First-principles data

DFT (r2SCAN) gives intermetallic Zr<sub>6</sub>RhGa in No. 148 a volume of the unit cell (hexagonal axes, Z = 3) of 490.6 Å³.

DFT-PBEsol gives intermetallic Ta<sub>2</sub>Co<sub>3</sub>Ni<sub>3</sub>Al<sub>4</sub> in No. 139 a volume of the unit cell of 293.3 Å³ and a number of atoms in the cell of 24.

DFT (r2SCAN) gives intermetallic ZrCo<sub>7</sub>Pd<sub>24</sub> in No. 221 a volume of the unit cell of 464.3 Å³ and a number of atoms in the cell of 32.

DFT (r2SCAN) gives Ba<sub>2</sub>(NH<sub>2</sub>)<sub>2</sub>S in No. 12 a volume of the unit cell (Z = 2) of 317.5 Å³.